* Mn3Pt2Pd5 (P4/mmm): PBEsol unit cell volume 144.4 Å³, number of formula units Z 1
* KNaTlPO₄ (No. 82): PBEsol unit cell volume (Z = 2) 251.7 Å³
* YC₂ (No. 191): rSCAN unit cell volume (Z = 1) 32.35 Å³
* Bi3SbS2Se2Te2 (Pm): rev-vdW-DF2 unit cell volume 296.7 Å³, number of formula units Z 1
* NaCdSb (No. 129): PET-OMat-S (machine-learned potential) unit cell volume 170.6 Å³, number of atoms in the cell 6
* Sc₄AsS₃ (No. 139): r2SCAN unit cell volume (16 atoms) 295.4 Å³
* PtGeSe (No. 31): r2SCAN unit cell volume (6 atoms) 115.1 Å³
* ThGe₂N₄ (No. 82): r2SCAN unit cell volume 197.1 Å³, number of formula units Z 2
* CaZn₃O₄ (No. 38): PBE unit cell volume (16 atoms) 227.8 Å³, volume per atom 14.24 Å³
* TbY₂Ni₆B₆C₃ (No. 139): r2SCAN unit cell volume 387.0 Å³, number of atoms in the cell 36
* Co₂Ga₃ (No. 164): HSE06 unit cell volume (Z = 1) 66.50 Å³
* V2N (Pmmn): r²SCAN+D3 unit cell volume (6 atoms) 61.98 Å³
* GaAl₃O₆ (No. 8): MACE-MPA-0 (machine-learned potential) unit cell volume (20 atoms) 198.2 Å³
* Cu2ZnSiSe2Te2 (Fmm2): LDA unit cell volume 725.0 Å³, number of atoms in the cell 32, volume per atom 22.66 Å³
* Ta6Pt7 (R-3m): PBEsol unit cell volume (hexagonal axes, 39 atoms) 636.2 Å³, volume per atom 16.31 Å³
* MgHfO3 (P4mm): PBE+D3(BJ) unit cell volume (Z = 1) 68.97 Å³
* MgZr₂In (No. 65): r2SCAN unit cell volume (Z = 2) 174.6 Å³, volume per atom 21.82 Å³
* Ti₄Ru₂Fe₄Ir₂Zn₃Ga (No. 42): PBEsol unit cell volume 832.2 Å³, number of formula units Z 4
* P2S3 (P21/c): r²SCAN+rVV10 unit cell volume 452.6 Å³, number of atoms in the cell 20, volume per atom 22.63 Å³
* Zn₃CdO₄ (No. 215): SevenNet-l3i5 (machine-learned potential) unit cell volume 107.7 Å³, number of atoms in the cell 8
* Ag3PoF (Pm-3m): PET-MAD-S 1.6 (machine-learned potential) unit cell volume 104.1 Å³, number of formula units Z 1
* In₇AlSb₈ (No. 38): r²SCAN+D3(BJ) unit cell volume 1083 Å³, number of formula units Z 2
* LaNi₂AsN (No. 63): SevenNet-l3i5 (machine-learned potential) unit cell volume (20 atoms) 295.4 Å³
* ScTiCoIn (No. 99): PBEsol unit cell volume (4 atoms) 67.66 Å³